{"formula": "L12 Cu3Pt", "xc": "DFT (PBEsol)", "volume per atom [Å^3/atom]": 12}